Simulation summary

HSE06 gives YAlSe3 (Ama2, orthorhombic) a calculated E_gap of 2.72 eV.

GW (G0W0@HSE06) predicts that Ca3BiP (Pm-3m, cubic) (start: HSE06) has a calculated E_gap of 0.77 eV.

HSE06 predicts that C12H6Cl4 (C2/c, monoclinic) has a calculated E_gap of 4.00 eV.

HISS+SOC predicts that Ta3MoN2 (P3m1, trigonal) (biaxial ε∥ = -1.5%, (0001) plane) has a calculated E_gap of 0.00 eV.

HSE06 predicts that K2CaZnP2 (Ibam, orthorhombic) has a calculated E_gap of 1.97 eV.

HSE06 gives diiodine hexaoxide (P-1, triclinic) a calculated E_gap of 3.47 eV.

HSE06 gives BiSeBr (Pnma) a calculated E_gap of 2.25 eV. Measurements on BiSeBr (Pnma) find an optical gap of 1.54 eV (light polarised E perpendicular to c).

HSE06 predicts that HfIn3N4 (Pm-3m, cubic) (biaxial ε∥ = +0.8%, (110) plane) has a calculated E_gap of 0.00 eV.

r2SCAN+rVV10 predicts that Tl3BrCl2 (Immm, orthorhombic) has a calculated E_gap of 2.40 eV.

HSE06 gives WRu3CoSi5 (P4mm, tetragonal) (biaxial ε∥ = +1.2%, (001) plane) a calculated E_gap of 0.00 eV.

HSE06 gives corundum-type Mg4Nb2O9 a calculated E_gap of 5.38 eV.

GW (G0W0@r2SCAN) predicts that AgAlSnS4 (Imma) has a calculated E_gap of 1.50 eV.

r2SCAN+rVV10 predicts that C10H11BrO (P2_1, monoclinic) has a calculated E_gap of 4.45 eV.

HSE06 predicts that Pt2Te2Se (R-3m, rhombohedral) has a calculated E_gap of 0.00 eV.

CAM-B3LYP gives Rb2In2(Te4O10)(TeO3)2 (P-1, triclinic) (structure relaxed at the r²SCAN level) a calculated E_gap of 7.32 eV.

HSE06 predicts that Cs3CePu2Te6 (C2/m) has a calculated E_gap of 1.62 eV.

HSE06 predicts that LaGe3N5 (P2_12_12_1, orthorhombic) has a calculated E_gap of 3.96 eV.

MS0 gives zircon-type ytterbium arsenate (uniaxial strain ε = -1.5% along [001]) (remark: 4f levels left out) a calculated E_gap of 4.70 eV.

HSE06 predicts that BaMnSbF (P4/nmm, tetragonal) has a calculated E_gap of 1.55 eV.

HSE06 gives In2Al5P3Sb4 (R3m, rhombohedral) a calculated E_gap of 0.43 eV.

HSE06 predicts that Ag2HgSnTe4 (Pmm2, orthorhombic) has a calculated E_gap of 0.00 eV.

HSE06 gives CdPdAu6 (I4/mmm) a calculated E_gap of 0.00 eV.

HSE06 predicts that C14H8N6O2 (P2_1/c, monoclinic) has a calculated E_gap of 2.49 eV.

HSE06 gives K3U2ZrS6 (C2/m, monoclinic) a calculated E_gap of 0.00 eV.